DFT results

Crystal & Space group & Case & Functional & Magnetization M [Bohr magnetons per atom] \\
\hline
Ba2MnNiAs2N & P1 & 120-degree spiral spin configuration & optB86b-vdW & 0.00 \\
GeNbOBr5 & Cm & - & r2SCAN meta-GGA & 0.00 \\